Calculated properties

| formula | symmetry | system | theory | result |
|---|---|---|---|---|
| Pd8V2As | Immm | - | r2SCAN | nearest-neighbour Pd–As distance 2.37 Å; Pd–Pd nearest-neighbor distance 2.66 Å; nearest-neighbour V–Pd distance 2.69 Å |
| V3Ga | P4/mmm | - | r2SCAN | CIELAB lightness L* 80; CIE a* 1; CIELAB b* 1; C*_ab 1 |
| Ga5Co10Mn4Ti | R-3m | - | r2SCAN | bulk modulus B 185 GPa |
| Ga3Zn2Ba2 | C2/m | - | r2SCAN | Ga 4p orbital occupancy per atom 2.9; occupied Ga 4p band center relative to the Fermi level -2.56 eV |
| AgPt4Fe3 | P4/mmm | - | r2SCAN | G-modulus 68.3 GPa; Young's modulus 184 GPa; Poisson ratio 0.35; crystallographic density D_x 15.1 g/cm³; inverse volume compressibility 199 GPa; universal anisotropic index 0.65 |
| Ca3Bi4 | Cmcm | - | r²SCAN+rVV10 | reflectivity (450 nm) 50 %; reflectivity (550 nm) 53 %; reflectivity (633 nm) 49 %; reflectivity (650 nm) 49 % |
| Hg2MgSe2S | Cmc21 | - | r²SCAN+rVV10 | vibrational free energy at 50 K 25 meV/atom; vibrational free energy at 100 K 17 meV/atom; vibrational free energy at 200 K -11 meV/atom; vibrational free energy at 298 K -50 meV/atom; vibrational free energy at 600 K -212 meV/atom; vibrational free energy at 1000 K -487 meV/atom |
| Cu2Ni3Ba | P6/mmm | - | r2SCAN | net magnetization 0.1 μ_B/atom |
| Sn3Ru2 | Pcca | - | r2SCAN | ρ × λ (worst axis) 686 ×10⁻¹⁶ Ω m² |
| 1L MoTe2 supported on Al(100) | - | - | r²SCAN+rVV10 | unrelaxed work of separation W_sep 0.423 J m-2; interlayer distance 3.26 Å; WF of the contact 4.40 eV; change in E_vac after adding the 2D layer -0.0356 eV |
| Zn2Au2Pd3Ni | Fmmm | - | PBEsol+DMFT | largest screened d-shell local moment in the paramagnetic phase 0.790 μB; maximum equal-time d-shell moment 1.018 μB |
| Ba2GeO4 | P21/c | holes | HSE06+SOC | largest ratio of power factor to scattering time at 300 K 5.8 ×10¹⁰ W/(m K² s); largest ratio of power factor to scattering time at 600 K 8.3 ×10¹⁰ W/(m K² s); largest ratio of power factor to scattering time at 900 K 10 ×10¹⁰ W/(m K² s) |
| ordered MoS0.5Se1.5 | Pmn21 | - | B3PW91 | calculated band-gap energy 1.9 eV |
| Ba2CuSi2O7 | P-421m | - | HSE06 | calculated band-gap energy 3.9 eV |
| K2ZrI6O18 | R-3 | - | r2SCAN | root mean square atomic displacement (K, ∥ c, 298 K) 0.149 Å; r.m.s. amplitude of thermal vibration of K transverse to the c-axis at T = 298 K 0.150 Å; root mean square atomic displacement (Zr, ∥ c, 298 K) 0.100 Å; r.m.s. amplitude of thermal vibration of Zr transverse to the c-axis at T = 298 K 0.096 Å; root mean square atomic displacement (I, ∥ c, 298 K) 0.102 Å; r.m.s. amplitude of thermal vibration of I transverse to the c-axis at T = 298 K 0.101 Å |
| BiCo2Mn4 | Cmcm | - | r2SCAN | net magnetization 0.0 μ_B/atom |